Simulation summary

[r²SCAN] LaYSiI (P3m1), face: (0 0 1): mean specific surface energy of the Wulff polyhedron = 0.61 J/m^2, flatness of the crystal's equilibrium form = 1.54, degree of elongation of the equilibrium particle shape = 1, E_f of a 5 nm nanoparticle = -0.875 eV/atom, area fraction of {0001} facets in the Wulff shape = 19 %
[r²SCAN] KHf2N3 (P-3m1): mean specific surface energy of the Wulff polyhedron = 1.07 J/m^2, fraction of the Wulff shape covered by the predominant {hkl} family = 62 %, flatness of the crystal's equilibrium form = 1.55, degree of elongation of the equilibrium particle shape = 1, sphericity of the Wulff shape = 0.83, E_f of a 5 nm nanoparticle = -1.476 eV/atom
[r²SCAN] SrLa3Ga5Si (Amm2): mean specific surface energy of the Wulff polyhedron = 0.72 J/m^2, flatness of the crystal's equilibrium form = 1.97, degree of elongation of the equilibrium particle shape = 1.08, E_f of a 5 nm nanoparticle = -0.569 eV/atom
[r²SCAN] NaVN2 (P4/nmm): mean specific surface energy of the Wulff polyhedron = 0.70 J/m^2, fraction of the Wulff shape covered by the predominant {hkl} family = 50 %, flatness of the crystal's equilibrium form = 2.6, degree of elongation of the equilibrium particle shape = 1, sphericity of the Wulff shape = 0.79, E_f of a 5 nm nanoparticle = -0.821 eV/atom